Simulation summary

| compound | space group | system | functional | remark | result |
|---|---|---|---|---|---|
| SmAs2O4Br | P4/mmm | - | PBEsol | - | lowest zone-center optical phonon frequency (negative if imaginary) -187.9 cm⁻¹ |
| rhombohedral LaAlO3(10-14)/cubic ScPtSb(110) heterointerface | - | - | r²SCAN+rVV10 with HSE06 band edges | - | valence band step from ScPtSb to LaAlO3 -4.21 eV; conduction band step from ScPtSb to LaAlO3 0.255 eV |
| Nb2F5 | Im-3m | - | r²SCAN | - | average Bader charge of Nb 1.78 e; average Bader charge of F -0.71 e |
| Ni2SnS3 | P-3m1 | - | r²SCAN | - | volume 17.4 Å³ per atom |
| Eu2ZnCoO2S2 | P3m1 | - | r²SCAN | - | theoretical bandgap energy 0.00 eV |
| Ag2SnTe2S | Cmc21 | - | r²SCAN+rVV10 | - | average Bader charge of Ag 0.22 e; average Bader charge of Sn 1.10 e; average Bader charge of Te -0.35 e; average Bader charge of S -0.84 e |
| Sc6RuSe2 | P-62m | - | SevenNet-0 (machine-learned potential) | - | elastic stiffness constant C44 24.32 GPa; Poisson's ratio ν_H in the Hill approximation 0.368; polycrystalline longitudinal elastic wave velocity v_l 4.797 km s⁻¹; polycrystalline shear wave velocity 2.189 km s⁻¹; Debye temperature Θ_D from the average sound velocity 270.9 K |
| NiPS | Pca2_1 | neutral vacancy on the Ni sublattice, supercell size: 24 atoms, reference: pure elements | HSE06 | doubtful: it includes the strain energy of another functional's geometry | E_form 2.14 eV |
| RuNi6Pd2 | Immm | - | PBEsol | - | theoretical bandgap energy 0.00 eV |
| Ag2Cl6F | C2/c | - | r²SCAN+rVV10 | - | heat of formation -0.47 eV atom⁻¹ |
| AgCuF6 | R-3 | - | r²SCAN | - | average Bader charge of Ag 1.67 e; average Bader charge of Cu 1.77 e; average Bader charge of F -0.57 e |
| InIr2O6 | P21/m | - | r²SCAN | - | electron density-of-states effective mass 6.5 m_0; electron effective density of states (Nc) at 300 K 4.1e+20 cm⁻³; spacing of the two lowest conduction bands in the spin channel of the CBM 0.00 eV; hole mass 3.2 m_0; density of states effective mass of holes 3.8 m_0; VB effective density of states at 300 K 1.9e+20 cm⁻³ |
| glassy Ga2O3 | - | N at an interstitial site, average over sites | HSE06 | this method missed its lab check; a learned potential made the glass; often inside a band | unrelaxed charge transition level from E_VBM, +1 → 0 in the +1 geometry 4.00 eV; +1 → 0 charge transition level below the conduction band bottom, atoms fixed in the relaxed structure of charge state +1 -0.26 eV; unrelaxed charge transition level from E_VBM, 0 → -1 in the 0 geometry 4.71 eV; 0 → -1 charge transition level below the conduction band bottom, atoms fixed in the relaxed structure of charge state 0 -0.95 eV; unrelaxed charge transition level from E_VBM, -2 → -3 in the -2 geometry 4.27 eV; -2 → -3 charge transition level below the conduction band bottom, atoms fixed in the relaxed structure of charge state -2 -0.52 eV |
| NiAs-type BaO | - | biaxial ε_∥ = -3%, (11-20) plane | sX-LDA | - | volume 18.6 Å³ per atom |
| Sr2CuO2Br2 | I4/mmm | - | r²SCAN+rVV10 | - | theoretical direct band gap 1.15 eV |
| DyCuAs2 | P4/nmm | - | r²SCAN | - | imaginary dielectric function ε_2 (interband only) at 0.5 eV 24; imaginary dielectric function ε_2 (interband only) at 0.75 eV 20; imaginary dielectric function ε_2 (interband only) at 1 eV 12; imaginary dielectric function ε_2 (interband only) at 1.25 eV 11; imaginary dielectric function ε_2 (interband only) at 1.5 eV 11; imaginary dielectric function ε_2 (interband only) at 2 eV 12 |